Simulation summary

Within PBE, La2GaAlO6 [P4/mmm] is found to have a unit-cell volume (10 atoms) of 115.4 Å³.
Within HSE06, IrCu3 [P-6m2] is found to have a conventional cell volume (4 atoms) of 50.98 Å³.
Ba2PbSrO4 [P4/mmm] was studied in HSE03, where its unit cell volume (Z = 1) equals 154.5 Å³ and its volume per atom equals 19.31 Å³.
Within PBEsol, Fe2Ni3 [R-3m] is found to have a cell volume (hexagonal axes) of 160.7 Å³, a number of atoms in the cell of 15 and a volume per atom of 10.71 Å³.
Within r²SCAN, CaCuAl4Ge2 [R-3m] is found to have a unit cell volume (hexagonal axes) of 461.7 Å³, a number of formula units Z of 3 and a volume per atom of 19.24 Å³.
KO3Cl [Pnma] was studied in MACE-MPA-0 (machine-learned potential), where its cell volume V equals 383.5 Å³, its number of formula units Z equals 4 and its volume per atom equals 19.17 Å³.
Mg3Pd2Au4Zn3 [Imm2] was studied in r²SCAN, where its unit-cell volume equals 380.1 Å³ and its number of formula units Z equals 2.
KCo(HCO2)3 [C2/c] was studied in r2SCAN+U, where its volume of the unit cell (Z = 4) equals 656.3 Å³ and its volume per atom equals 11.72 Å³.